Calculations on magnesium thioaluminate (R3m) with r2SCAN+rVV10 yield a net moment per formula unit of 0.00 μB.